formula & symmetry & system & functional & remark & result & expt. \\
\hline
TaRh2Pt & P4/mmm, #123 & - & r2SCAN meta-GGA & - & 5d orbital population per Ta atom (occupied states) 3.7; barycentre of the filled part of the Ta 5d band referenced to the Fermi energy -3.74 eV; 4d orbital population per Rh atom (occupied states) 8.2; barycentre of the filled part of the Rh 4d band referenced to the Fermi energy -3.12 eV; 5d orbital population per Pt atom (occupied states) 8.8; barycentre of the filled part of the Pt 5d band referenced to the Fermi energy -4.31 eV & - \\
P-4m2 AlGaAs2(112) [zincblende (110)] on I-42d CuInSe2(110), fit 2 & - & - & r2SCAN+rVV10 with HSE06 band edges & not checked against measurements & hole barrier from AlGaAs2 into CuInSe2 -0.01 eV; electron barrier from CuInSe2 into AlGaAs2 1.00 eV & - \\
CoInF5 & C2/c, #15 & - & r2SCAN+U & - & V/N 14 Å^3/atom & - \\
C20H12N2O2 & P-1, #2 & - & r2SCAN+rVV10 shifted to the HSE06 gap & - & calculated excess of the optical onset over the energy gap 0.03 eV; direct absorption onset at α = 10 μm⁻¹ 2.20 eV; ideal solar cell efficiency for a 0.5 μm thick absorber with direct absorption only 15.5 % & - \\
ErAgTe2 & P-42_1m, #113 & - & r2SCAN+rVV10 & 4f levels left out & formation energy relative to the convex hull 0.0 meV/atom; D_calc 7.71 g/cm3; DFT+SOC formation energy -1.047 eV per atom & density 7.6 g/cm³ (tetragonal, AgGdTe2 type, single crystal, X-ray) \\
TaNbW2Mo8 & P-1, #2 & biaxially strained by -1.2% in the (100) plane & MACE-MPA-0 (machine-learned potential) & - & softest optical mode frequency at q = 0 (negative if unstable) 128.6 cm-1 & - \\
glassy Si0.95Sr0.05O0.093N1.238 & - & - & r2SCAN+rVV10 & a learned potential made the glass & material density 3.096 g/cm3; E 232.386 GPa; mean cation coordination number 4.143; mean bond length 1.816 Å; energy of formation -1.217 eV per atom & - \\
Rb2MoO2S2 & C2/c, #15 & T/K = 300 & r2SCAN+rVV10 & - & lattice thermal conductivity along the a axis 0.99 W m-1 K-1; phonon thermal conductivity along b 0.96 W m-1 K-1; lattice thermal conductivity κ_l in the c direction 0.83 W m-1 K-1 & - \\